monoclinic titanium nickel arsenide (Ti2NiAs) (space group P21/m, monoclinic) by r2SCAN => plasma frequency ωp 2.77 eV, root-mean-square Fermi velocity 2.56 ×10⁵ m/s, figure of merit ρ0λ 17.9 ×10⁻¹⁶ Ω m², ħω_p,min 2.03 eV, maximum Drude plasma frequency 3.69 eV, electrical resistivity times electron mean free path (ρ·λ) for transport along the best axis 10.8 ×10⁻¹⁶ Ω m²
monoclinic calcium gallium chloride (CaGa2Cl8) (space group C2/m, monoclinic) by r²SCAN+rVV10 => Pugh's ratio B/G 2.98, compressional wave velocity 2.48 km/s, shear-wave speed cs 1.19 km/s, mean sound speed 1.34 km/s, θ_Debye 132 K, lower limit of lattice thermal conductivity 0.30 W/mK